PET-OMAD-S (machine-learned potential) gives ordered W0.8Mo0.2C in P-6m2 a B0 of 359 GPa. r2SCAN+rVV10 gives the (010) surface of Sr5Ca in Pmmn (6.2 Å thick film) a work function φ of 2.69 eV.